Calculated properties

Ba2InOsO6 (space group Fm-3m); r²SCAN and HSE06; band center of the strongest IR absorption: 578 cm-1; IIR of the strongest band: 5817 km/mol; total integrated IR intensity: 10542 km/mol; maximum polar-mode LO frequency ωLO: 728 cm-1
Ag2Zn2TeO6 (space group C2/m); r²SCAN; band center of the strongest IR absorption: 612 cm-1; IIR of the strongest band: 1077 km/mol; total integrated IR intensity: 5165 km/mol; maximum polar-mode LO frequency ωLO: 691 cm-1
Sr2MnN3 (space group P-1); r²SCAN and HSE06; band center of the strongest IR absorption: 682 cm-1; IIR of the strongest band: 1974 km/mol; total integrated IR intensity: 6380 km/mol; maximum polar-mode LO frequency ωLO: 852 cm-1
CaLaMnCrO6 (space group Pc); r²SCAN+U and HSE06; band center of the strongest IR absorption: 553 cm-1; IIR of the strongest band: 1495 km/mol; total integrated IR intensity: 12804 km/mol; maximum polar-mode LO frequency ωLO: 759 cm-1